Calculated properties

Q: What does r2SCAN meta-GGA give for Au4BiSb in Amm2 (remark: elastically unstable)?
A: The elastic stiffness constant C44 is -3.6 GPa, the elastic stiffness constant C55 is 23.1 GPa and the elastic stiffness constant C66 is 19.4 GPa.

Q: What does r2SCAN meta-GGA give for BaYCuSeS2 in Cmcm (remark: elastically unstable)?
A: The elastic stiffness constant C44 is -10.8 GPa, the elastic stiffness constant C55 is 31.8 GPa and the elastic stiffness constant C66 is 42.5 GPa.

Q: What does r2SCAN+rVV10 give for C16H10CdN6S2 in P-1?
A: The elastic stiffness constant C24 is -3.7 GPa, the elastic stiffness constant C25 is 4.9 GPa, the elastic stiffness constant C26 is -9.1 GPa, the elastic stiffness constant C34 is -6.2 GPa, the elastic stiffness constant C35 is 3.7 GPa and the elastic stiffness constant C36 is -4.5 GPa.

Task: estimate the r2SCAN meta-GGA result for Ni6ZnGe in P-6m2.
Answer: elastic stiffness constant C11 317 GPa, elastic stiffness constant C12 157 GPa, elastic stiffness constant C13 125 GPa, elastic stiffness constant C33 364 GPa and elastic stiffness constant C44 62.7 GPa

Q: What does r2SCAN meta-GGA give for Pd3CuGa in Cmcm?
A: The elastic stiffness constant C11 is 250 GPa, the elastic stiffness constant C12 is 163 GPa, the elastic stiffness constant C13 is 107 GPa, the elastic stiffness constant C22 is 196 GPa, the elastic stiffness constant C23 is 164 GPa and the elastic stiffness constant C33 is 250 GPa.

Q: What does r2SCAN meta-GGA give for CsGd(CO3)2 in P-1?
A: The elastic stiffness constant C11 is 79.8 GPa, the elastic stiffness constant C12 is 26.3 GPa, the elastic stiffness constant C13 is 40.2 GPa, the elastic stiffness constant C22 is 69.6 GPa, the elastic stiffness constant C23 is 42.6 GPa and the elastic stiffness constant C33 is 97.3 GPa.

Q: What does r2SCAN meta-GGA give for TaGa2 in Cmcm?
A: The elastic stiffness constant C44 is 80.6 GPa, the elastic stiffness constant C55 is 154 GPa and the elastic stiffness constant C66 is 116 GPa.

Q: What does r2SCAN meta-GGA give for Cd2P3I in C2/c?
A: The elastic stiffness constant C46 is -4.4 GPa.